CaMn3V4O12 (space group C2/m)
functional: r2SCAN+U
remark: metallic, and in good metals electrons carry most of the heat
Pugh's ratio B/G: 2.06
longitudinal elastic wave velocity (vl): 8.41 km/s
vt: 4.57 km/s
mean acoustic wave velocity: 5.09 km/s
Debye temperature: 700 K
κ_min: 2.1 W/m·K

Nb2VGe2 (space group P4/mbm)
functional: r2SCAN
perceptual lightness L*: 77
redness (a*): 2
CIE b*: 2
C* (CIELAB color): 3